[r²SCAN] rhombohedral Al4Pt2Co (space group R-3m): sizes of spin moments (with spin-orbit coupling, Co) = 0.90 μB
[r²SCAN] tetragonal AlPt3Pd12 (space group P4/mmm): sizes of spin moments (with spin-orbit coupling, Pd) = 0.00 μB, sizes of spin moments (with spin-orbit coupling, Pt) = 0.00 μB, net spin moment (with spin-orbit coupling) = 0.00 μB per formula unit
[r²SCAN+rVV10] trigonal PaTlRbCl6 (space group P-31c): sizes of spin moments (with spin-orbit coupling, Pa) = 0.85 μB, net spin moment (with spin-orbit coupling) = 0.93 μB per formula unit
[r²SCAN] Ta2Mn3Sn (space group P63/mmc): sizes of spin moments (with spin-orbit coupling, Mn) = 2.99 μB
[r²SCAN+rVV10] monoclinic Np2MnK2Se6 (space group C2/m): sizes of spin moments (with spin-orbit coupling, Mn) = 4.44 μB, sizes of spin moments (with spin-orbit coupling, Np) = 2.87 μB
[r²SCAN] tetragonal InTi2Hf (space group P4/mmm): sizes of spin moments (with spin-orbit coupling, Ti) = 0.87 μB
[r²SCAN] tetragonal Pt12Mn3Sc (space group P4/mmm): sizes of spin moments (with spin-orbit coupling, Mn) = 4.06 μB, net spin moment (with spin-orbit coupling) = 13.30 μB per formula unit
[r²SCAN] MnPd12Sn3 (space group P4/mmm): sizes of spin moments (with spin-orbit coupling, Mn) = 4.21 μB, net spin moment (with spin-orbit coupling) = 4.80 μB per formula unit
[r²SCAN] monoclinic AuPd6Fe3 (space group P21/m): sizes of spin moments (with spin-orbit coupling, Fe) = 3.48 μB, net spin moment (with spin-orbit coupling) = 11.99 μB per formula unit
[r²SCAN] CaMnOsP2 (space group I-4m2): sizes of spin moments (with spin-orbit coupling, Mn) = 2.89 μB
[r²SCAN] monoclinic Co2FeHf8 (space group C2/m): sizes of spin moments (with spin-orbit coupling, Fe) = 1.27 μB
[r²SCAN+rVV10] orthorhombic UScLiSe4 (space group Imma): sizes of spin moments (with spin-orbit coupling, U) = 1.87 μB
[r²SCAN+U] trigonal CePbLiBr6 (space group P-31c): sizes of spin moments (with spin-orbit coupling, Ce) = 1.00 μB, net spin moment (with spin-orbit coupling) = 0.99 μB per formula unit
[r²SCAN] monoclinic Cu2Na3SbO6 (space group C2/m): sizes of spin moments (with spin-orbit coupling, Cu) = 0.66 μB, sizes of spin moments (with spin-orbit coupling, O) = 0.10 μB
[r²SCAN] trigonal Os2ScK3O9 (space group P-3m1): sizes of spin moments (with spin-orbit coupling, Os) = 0.00 μB
[r²SCAN] monoclinic IrTl2K2O6 (space group C2/m): sizes of spin moments (with spin-orbit coupling, Ir) = 0.44 μB, net spin moment (with spin-orbit coupling) = 0.87 μB per formula unit
[r²SCAN] SrCrIrO6 (space group P312): sizes of spin moments (with spin-orbit coupling, Cr) = 1.55 μB, sizes of spin moments (with spin-orbit coupling, Ir) = 0.84 μB
[r²SCAN] triclinic OsPaBa2O8 (space group P-1): sizes of spin moments (with spin-orbit coupling, Os) = 0.32 μB
[r²SCAN+U] Rb2UI2Br4 (space group C2/m): sizes of spin moments (with spin-orbit coupling, U) = 1.86 μB, net spin moment (with spin-orbit coupling) = 1.91 μB per formula unit
[r²SCAN] tetragonal Ni12Fe3Ta (space group P4/mmm): sizes of spin moments (with spin-orbit coupling, Fe) = 3.25 μB
[r²SCAN+rVV10] rhombohedral TcHgCs2Cl6 (space group R-3m): sizes of spin moments (with spin-orbit coupling, Tc) = 2.06 μB
[r²SCAN+rVV10] monoclinic Hg2KF8 (space group C2/m): sizes of spin moments (with spin-orbit coupling, Hg) = 0.17 μB
[r²SCAN+rVV10] rhombohedral PuPbCl6 (space group R-3): sizes of spin moments (with spin-orbit coupling, Pu) = 3.67 μB, net spin moment (with spin-orbit coupling) = 3.84 μB per formula unit
[r²SCAN] CmPO4 (space group P21/c): sizes of spin moments (with spin-orbit coupling, Cm) = 6.34 μB